Task: estimate the r2SCAN shifted to the HSE06 gap result for Sr<sub>2</sub>H<sub>3</sub>F in Pmc2<sub>1</sub>.
Answer: refractive index n<sub>a</sub> at 589 nm 1.80, refractive index at 589 nm for light polarized along b 1.83 and c-axis refractive index at 589 nm 1.82